First-principles data

Formula; Space group; Method; Total spin moment [μB/formula unit]
Mg2 N3 Nb1; P42/mnm; r2SCAN meta-GGA; 0.00
As1 O8 Tl2 V1; I-4m2; r2SCAN+rVV10; 0.00